DFT results

Q: What does DFT (r2SCAN) give for Na2Mn2OSe2 (I4/mmm, #139)?
A: The me* in the ab plane is 0.92 mₑ and the c-axis electron effective mass is 4.6 mₑ.

Q: What does r²SCAN+rVV10 give for Cs2OsCl2F4 (Fmmm, #69)?
A: The electron effective mass me* along the a direction is 9.2 mₑ and the electron effective mass along the b axis is 35 mₑ.

Task: estimate the r²SCAN+U result for Rb3CuNi2F9 (C2/m, #12).
Answer: electron effective mass along the b axis 1.9 mₑ and c-axis electron effective mass 6.3 mₑ

Q: What does DFT (r2SCAN) give for K3NpF6 (P21/c, #14)?
A: The effective electron mass at 3° to the ab-plane normal is 0.56 mₑ and the electron effective mass perpendicular to that direction is 0.58 mₑ.

Q: What does DFT (r2SCAN) give for BiNbO4 (I41/a)?
A: The me* in the ab plane is 0.84 mₑ and the c-axis electron effective mass is 10 mₑ.

Q: What does DFT (r2SCAN) give for Ca2AlO3F (P4/nmm, #129)?
A: The me* in the ab plane is 0.59 mₑ and the c-axis electron effective mass is 1.2 mₑ.

Q: What does DFT (r2SCAN) give for Rb2Cr2NpS6 (C2/m)?
A: The electron effective mass me* along the a direction is 0.99 mₑ and the electron effective mass along the b axis is 1.1 mₑ.

Q: What does DFT (r2SCAN) give for CaMg3SiN4 (I41/a, #88)?
A: The me* in the ab plane is 0.37 mₑ and the c-axis electron effective mass is 0.39 mₑ.

Q: What does r²SCAN+rVV10 give for TlSbTe2 (R-3m, #166)?
A: The me* in the ab plane is 0.13 mₑ and the c-axis electron effective mass is 0.14 mₑ.

Task: estimate the r²SCAN+rVV10 result for Rb2EuCdBi2 (P-4m2, #115).
Answer: me* in the ab plane 0.48 mₑ and c-axis electron effective mass 0.61 mₑ

Q: What does r²SCAN+U give for Ga4Cr2O9 (P-3c1)?
A: The me* in the ab plane is 6.2 mₑ and the c-axis electron effective mass is 6.7 mₑ.

Q: What does r²SCAN+rVV10 give for Rb2ErInI6 (R-3, #148)?
A: The me* in the ab plane is 0.68 mₑ and the c-axis electron effective mass is 1.0 mₑ.

Task: estimate the r²SCAN+rVV10 result for CuSbS2 (Pnma).
Answer: electron effective mass along the b axis 0.25 mₑ, electron effective mass me* along the a direction 0.94 mₑ and c-axis electron effective mass 2.3 mₑ

Q: What does r²SCAN+rVV10 give for K2VP2S7 (C2/m, #12)?
A: The effective electron mass at 24° to the ab-plane normal is 6.4 mₑ, the electron effective mass along the b axis is 20 mₑ and the me* along [10−1] is 44 mₑ.

Task: estimate the r²SCAN+rVV10 result for MgBeTe2 (Pmn21, #31).
Answer: electron effective mass along the b axis 0.27 mₑ, electron effective mass me* along the a direction 0.36 mₑ and c-axis electron effective mass 0.72 mₑ

Task: estimate the r²SCAN+U result for Ni5SnO4(BO3)2 (Pnma).
Answer: electron effective mass along the b axis 0.45 mₑ, electron effective mass me* along the a direction 0.52 mₑ and c-axis electron effective mass 0.55 mₑ

Task: estimate the DFT (r2SCAN) result for HoWO4Cl (C2/m, #12).
Answer: me* (24° from [100]) 1.1 mₑ, electron effective mass along the b axis 1.3 mₑ and effective electron mass at 24° to the ab-plane normal 2.0 mₑ

Q: What does DFT (r2SCAN) give for KSmP2S6 (P21, #4)?
A: The electron effective mass me* along the a direction is 1.5 mₑ, the electron effective mass along the b axis is 1.7 mₑ and the conduction-band effective mass normal to the (001) plane is 35 mₑ.

Task: estimate the DFT (r2SCAN) result for skutterudite Co2Sn3Se3.
Answer: me* in the ab plane 1.4 mₑ and c-axis electron effective mass 0.82 mₑ

Q: What does DFT (r2SCAN) give for TiO(SeO4) (Pnma, #62)?
A: The electron effective mass along the b axis is 0.40 mₑ and the c-axis electron effective mass is 12 mₑ.

Q: What does DFT (r2SCAN) give for Hf2Pt2InSb (I-42d, #122)?
A: The me* in the ab plane is 0.85 mₑ and the c-axis electron effective mass is 0.78 mₑ.

Task: estimate the r²SCAN+rVV10 result for Ca3DyBi3 (Cc).
Answer: me* (16° from a*) 1.1 mₑ, electron effective mass along the b axis 1.1 mₑ and effective mass of electrons at an angle of 16° to the crystallographic c axis 1.9 mₑ

Task: estimate the r²SCAN+rVV10 result for C4H6NiS6 (P21/c, #14).
Answer: effective mass of electrons at an angle of 5° to the crystallographic c axis 2.0 mₑ, electron effective mass along the b axis 3.7 mₑ and me* (5° from a*) 5.8 mₑ

Task: estimate the DFT (r2SCAN) result for Cs2Cd2O3 (P21/c, #14).
Answer: electron effective mass along the b axis 0.22 mₑ, me* (2° from [100]) 0.23 mₑ and effective electron mass at 2° to the ab-plane normal 0.27 mₑ